compound, space group, functional, remark, result
As4Si3TeZr4, Pmm2, DFT (r2SCAN), -, cell volume (12 atoms) 229.1 Å³
KCo2Se2, I4/mmm, DFT (PBEsol), -, volume of the unit cell 188.3 Å³; number of formula units Z 2; volume per atom 18.83 Å³
C14H14Cl2N2OZn, P-1, r2SCAN+D3(BJ), doubtful: the cell isn't fully relaxed, unit cell volume 717.4 Å³; number of formula units Z 2
Ag2FeLa5, Pbam, DFT (r2SCAN), -, unit cell volume 470.7 Å³; number of formula units Z 2; volume per atom 29.42 Å³
As4SSc5, Immm, DFT (r2SCAN), -, unit cell volume (20 atoms) 399.4 Å³
Ag8Pb, I4/mmm, GFN1-xTB (tight binding), -, unit cell volume (Z = 2) 347.7 Å³
Cs3Se8ThU3, R-3m, r2SCAN+rVV10, -, unit cell volume (hexagonal axes) 1618 Å³; number of formula units Z 3; volume per atom 35.96 Å³
Cd2HgTe4Zn, Pm, DFT (r2SCAN), -, cell volume (8 atoms) 268.6 Å³; volume per atom 33.57 Å³
L10 PtV, -, DFT (r2SCAN), -, cell volume (2 atoms) 28.40 Å³
GeSe4Sn, P-42c, DFT (r2SCAN), -, conventional cell volume (12 atoms) 353.8 Å³
Cd3HgTe6Zn2, Cm, DFT (r2SCAN), -, cell volume 791.6 Å³; number of formula units Z 2
CuRh3, I4/mmm, DFT (r2SCAN), -, volume of the unit cell 105.9 Å³; number of formula units Z 2
C3Se8, P-1, r2SCAN+D3(BJ), -, volume of the unit cell (Z = 2) 522.5 Å³; volume per atom 23.75 Å³
Ca2Ni2Rh, Immm, DFT (r2SCAN), -, unit cell volume 183.2 Å³; number of atoms in the cell 10
BeGa2Se4, I-4, HSE06+D3, -, unit cell volume (14 atoms) 298.2 Å³
Mg4SSe3, P63/mmc, r2SCAN+rVV10, -, unit cell volume (16 atoms) 375.7 Å³
CFLaN2, Cmcm, r2SCAN+rVV10, -, unit cell volume (Z = 4) 262.2 Å³
Fe5Pd, P-3m1, MACE-MPA-0 (machine-learned potential), not the ground state, unit cell volume 151.6 Å³; number of atoms in the cell 12; volume per atom 12.63 Å³
C2Sr5Te, Cm, DFT (r2SCAN), -, unit-cell volume 622.7 Å³; number of atoms in the cell 16
Cu4Se3, P63/m, DFT (r2SCAN), -, unit cell volume (14 atoms) 302.4 Å³
Cu2CdSiS4, Pmn21, r2SCAN+rVV10, -, conventional cell volume 302.1 Å³; number of formula units Z 2; volume per atom 18.88 Å³
K3MnSe6U2, C2/m, r2SCAN+rVV10, -, unit-cell volume 684.2 Å³; number of atoms in the cell 24; volume per atom 28.51 Å³
CdMgO4Zn2, Cm, DFT (PBE), -, unit-cell volume 214.7 Å³; number of formula units Z 2; volume per atom 13.42 Å³
OSc4Sn, C2/c, DFT (r2SCAN), -, unit cell volume (24 atoms) 465.1 Å³